Q: What does DFT-PBEsol give for hexagonal Ga2O3 (space group P6_3/mmc)?
A: The ΔE relative to C2/m is 68.41 meV per atom.